Computed values

compound; space group; system; method; theoretical band-gap energy [eV]; lab value
KTlS3; Cmc2_1, orthorhombic; -; evGW@r²SCAN; 2.41; -
KAgF5; -; (100)-cut slab, slab thickness of about 13 Å, indexed in the ordered cell, F atoms nearest the surface replaced with Cl; r²SCAN; 0.00; -
SrLaAgS3; C2/m, monoclinic; -; HSE06; 1.86; -
MnS6Br2; C2/m, monoclinic; -; r²SCAN+rVV10; 2.00; -
BaGaIrO6; P312, trigonal; -; HSE06; 1.52; -
Rb2AsPSe6; Imm2; -; HSE06; 1.43; -
Rb2PuO4; I4/mmm, tetragonal; -; HSE06; 2.51; -
Sr3Au4Bi2; C2/m, monoclinic; -; r²SCAN+rVV10; 0.00; -
Hf2TaSe4Te2; C2/m, monoclinic; 2D sheet, layer count 1; HSE06+D3(BJ); 0.00; -
NaGdSiS4; P2_1, monoclinic; -; r²SCAN; 2.90; -
cobalt (Co); Cmcm, orthorhombic; FM state; HSE06; 0.00; Co (P63/mmc): band gap 0 eV (a metal, no gap)
PbSbSe2I; C2/m, monoclinic; P = 1.5 GPa; HSE06; 1.30; -